Calculated properties

AlCdAgTe3 (space group Cm, No. 8), Fe_Al by r²SCAN+rVV10 with HSE06 band edges -> number of unpaired electrons in the 0 charge state 5, number of unpaired electrons in the -1 charge state 4
Pb2B2O5 (space group P1, No. 1), Si_B, Wyckoff position 1a (0.2, 0.35, 0.01) by r²SCAN with HSE06 band edges (remark: further charges may be stable) -> number of unpaired electrons in the +1 charge state 0.00, number of unpaired electrons in the 0 charge state 1
GaLaOS2 (space group Pbcm, No. 57), N_O by r²SCAN with HSE06 band edges (remark: further charges may be stable) -> number of unpaired electrons in the 0 charge state 1, number of unpaired electrons in the -1 charge state 0.00
Ta2Pt3Se8 (space group Pbam), Ta vacancy by r²SCAN with HSE06 band edges -> number of unpaired electrons in the +1 charge state 0.00, number of unpaired electrons in the 0 charge state 1, number of unpaired electrons in the -1 charge state 0.00
LaHPo (space group P-6m2), La vacancy by r²SCAN with HSE06 band edges -> number of unpaired electrons in the +2 charge state 1, number of unpaired electrons in the +1 charge state 0.00, number of unpaired electrons in the -1 charge state 0.00, number of unpaired electrons in the -3 charge state 0.00
ordered Ga1.5Al0.5O3 (space group R-3, No. 148), Mg_Ga, 6c site (0, 0, 0.18) by r²SCAN with HSE06 band edges -> number of unpaired electrons in the +1 charge state 0.00, number of unpaired electrons in the 0 charge state 1, number of unpaired electrons in the -1 charge state 0.00
AlLiK2H6 (space group R-3m, No. 166), V_H, 18h site at (0.14, 0.86, 0.46) by r²SCAN with HSE06 band edges -> number of unpaired electrons in the +1 charge state 0.00, number of unpaired electrons in the 0 charge state 1
luzonite-type In0.75Ga0.25As (space group P-43m, No. 215), As_In by r²SCAN+rVV10 with HSE06 band edges (remark: further charges may be stable) -> number of unpaired electrons in the +2 charge state 0.00, number of unpaired electrons in the +1 charge state 1
WMoS4 (space group P-3m1), F on S's site, site 2d at 1/3 2/3 0.31 by r²SCAN+rVV10 with HSE06 band edges -> number of unpaired electrons in the +1 charge state 0.00, number of unpaired electrons in the 0 charge state 1
Ag2O3 (silver sesquioxide) (space group Fdd2, No. 43), Cu_i by r²SCAN with HSE06 band edges -> number of unpaired electrons in the +2 charge state 1, number of unpaired electrons in the +1 charge state 2, number of unpaired electrons in the 0 charge state 1
Ca4Si2O7F2 (space group P2_1/c, No. 14), V_Si, Wyck. 4e, frac. coords [0.23, 0.19, 0.63] by r²SCAN with HSE06 band edges -> number of unpaired electrons in the +3 charge state 1, number of unpaired electrons in the +2 charge state 0.00, number of unpaired electrons in the +1 charge state 1, number of unpaired electrons in the 0 charge state 0.00, number of unpaired electrons in the -2 charge state 0.00, number of unpaired electrons in the -4 charge state 0.00
InSbSe (space group Pm, No. 6), N_Se, Wyckoff position 1a (0.6, 0, 0.86) by r²SCAN+rVV10 with HSE06 band edges -> number of unpaired electrons in the 0 charge state 1, number of unpaired electrons in the -1 charge state 0.00
Sn2TiO4 (space group P4_2/mbc, No. 135), Ti_i by r²SCAN with HSE06 band edges -> number of unpaired electrons in the +4 charge state 0.00, number of unpaired electrons in the +3 charge state 1
In4CdP4Se (space group R3m, No. 160), vanadium atom occupying an In lattice site, Wyckoff position 3a (0, 0, 0.8) by r²SCAN+rVV10 with HSE06 band edges -> number of unpaired electrons in the +1 charge state 1, number of unpaired electrons in the 0 charge state 2
KNaLaNbO5 (space group P4/nmm), N on O's site, site 2c at 0.25 0.25 0.97 by r²SCAN with HSE06 band edges -> number of unpaired electrons in the +2 charge state 1, number of unpaired electrons in the +1 charge state 0.00, number of unpaired electrons in the 0 charge state 1, number of unpaired electrons in the -1 charge state 0.00
TmMoO4F (space group C2/m), interstitial O by r²SCAN with HSE06 band edges (remark: further charges may be stable) -> number of unpaired electrons in the +2 charge state 0.00, number of unpaired electrons in the +1 charge state 1, number of unpaired electrons in the 0 charge state 0.00, number of unpaired electrons in the -2 charge state 0.00
α-W2La2O9, Nb_W, Wyckoff site 2i, x = 0.34, y = 0.35, z = 0.8 by r²SCAN with HSE06 band edges -> number of unpaired electrons in the +1 charge state 0.00, number of unpaired electrons in the 0 charge state 1, number of unpaired electrons in the -1 charge state 0.00
ordered W0.5Mo0.5Se2 (space group P-6m2, No. 187), F_Se, 2i site at (2/3, 1/3, 0.37) by r²SCAN+rVV10 with HSE06 band edges -> number of unpaired electrons in the +1 charge state 0.00, number of unpaired electrons in the 0 charge state 1, number of unpaired electrons in the -1 charge state 0.00
CsOH·3H2O (space group P2_1/c, No. 14), Cu_i by r²SCAN+rVV10 with HSE06 band edges (remark: further charges may be stable) -> number of unpaired electrons in the +3 charge state 0.00, number of unpaired electrons in the +2 charge state 1, number of unpaired electrons in the +1 charge state 0.00, number of unpaired electrons in the -1 charge state 0.00
CdAg2GeTe2Se2 (space group C2, No. 5), N_Se by r²SCAN+rVV10 with HSE06 band edges -> number of unpaired electrons in the 0 charge state 1, number of unpaired electrons in the -1 charge state 0.00
zinc-blende InAs (space group F-43m), Cr on In's site by r²SCAN+rVV10 with HSE06 band edges -> number of unpaired electrons in the +1 charge state 2, number of unpaired electrons in the 0 charge state 3
m-zirconium(IV) oxide, B_Zr by r²SCAN with HSE06 band edges -> number of unpaired electrons in the +2 charge state 1, number of unpaired electrons in the +1 charge state 0.00, number of unpaired electrons in the 0 charge state 1, number of unpaired electrons in the -1 charge state 0.00
wurtz-stannite GaCd2AgS4, Cd_Ga by r²SCAN with HSE06 band edges -> number of unpaired electrons in the 0 charge state 1, number of unpaired electrons in the -1 charge state 0.00
MoO3 (molybdic anhydride) (space group Pna2_1, No. 33), O_i by r²SCAN with HSE06 band edges (remark: further charges may be stable) -> number of unpaired electrons in the +4 charge state 2, number of unpaired electrons in the +3 charge state 1, number of unpaired electrons in the +1 charge state 1, number of unpaired electrons in the 0 charge state 0.00, number of unpaired electrons in the -2 charge state 0.00